Computed values

Formula & Space group & Method & Néel point [K] & Molecular-field ordering temperature [K] & Θ$_{CW}$ [K] & Energy span of the magnon dispersion [meV] & Spin-wave velocity v$_{sw}$ (maximum) [km s⁻¹] & Minimum spin-wave velocity [km s⁻¹] \\
\hline
CrCa$_2$AsO$_6$ & P2$_1$/m & r2SCAN+U & 75 & 185 & -144 & 36 & 17 & 5.3 \\